[r2SCAN+rVV10] TlHSe (I4mm) (remark: doubtful): electron effective mass = 0.43 mₑ
[DFT-LDA] Hf2PdNi3Al2 (#115), neutral Pd antisite on the Ni site (Pd_Ni) (site 1 of 3), 32 atoms per supercell, pure elements as reference (remark: doubtful: it includes the strain energy of another functional's geometry): formation energy E_f = -0.3 eV
[r2SCAN meta-GGA] Li5NBr2 (#71): electric field gradient Vzz at N = -0.74 ×10²¹ V/m², ηQ(N) = 0.28, N NQCC (absolute value) = 0.365 MHz, maximum nitrogen nuclear quadrupole resonance (NQR) frequency = 0.299 MHz, electric field gradient Vzz at Br = -2.59 ×10²¹ V/m², ηQ(Br) = 0.31
[r2SCAN+rVV10] FrAgPaS3 (Cmcm): mean energy of the filled sulfur 3p states measured from the valence band edge = -3.62 eV
[r2SCAN+U] ErCrTeO6 (P-31c), (0001) surface: surface energy per unit area = 1.5 J/m^2
[r2SCAN meta-GGA] potassium strontium orthophosphate (KSrPO4) (#62): formation enthalpy = -2.9 eV/atom
[r2SCAN+rVV10] KAg3VTe4 (R3m): unsigned on-site spin magnetic moment (V, w/ SOC) = 1.45 Bohr magnetons, total spin moment M_spin with spin–orbit coupling (SOC) = 1.03 μB per formula unit
[r2SCAN meta-GGA] Cs3NaZn2H8 (#164): atomic volume = 19 Å3/atom
[r2SCAN+rVV10] AuGa5Te8 (P-42m): formation energy relative to the convex hull = 9 meV atom⁻¹, cohesive energy Ec = 3.12 eV/atom, ρ_calc = 6.11 g/cm³, E_form (SOC) = -0.330 eV/atom
[HSE06 + SOC] yttrium oxytungstate (Y2WO6) (#13), conduction electrons (remark: The electrons are so heavy that they may hop rather than move in bands, which the calculation assumes): thermopower at 900 K for a doping level of 1e+18 cm⁻³ = -826 μV K⁻¹, thermopower at 900 K for a doping level of 1e+19 cm⁻³ = -627 μV K⁻¹, thermopower at 900 K for a doping level of 1e+20 cm⁻³ = -428 μV K⁻¹, thermopower at 900 K for a doping level of 1e+21 cm⁻³ = -228 μV K⁻¹
[DFT (PBEsol)] dilithium oxide (Li2O) (#62): median optical transition energy = 9.148 eV
[r2SCAN+rVV10] Cs2KTlBi2 (#72): atomic volume = 45 Å3/atom
[r2SCAN+rVV10] Ti8Mo2NiPt (#139): formation enthalpy = -0.3 eV/atom
[r2SCAN+rVV10] Ta2CTeS (P3m1): mean Bader charge on tantalum atoms = 1.75 e, mean Bader charge on carbon atoms = -2.03 e, mean Bader charge on tellurium atoms = -0.48 e, mean Bader charge on sulfur atoms = -0.98 e
[r2SCAN+rVV10] MgHg4Se5 (#119): formation enthalpy = -0.5 eV/atom
[HSE06 hybrid DFT] C26H22Bi2Br6S4 (P-1), (010) surface, ending in Br (out of C2Br) over 2 Br, H, H, C, Bi, Bi, H, H and CHS, from the bulk band edges: E_vac − E_VBM = 6.0 eV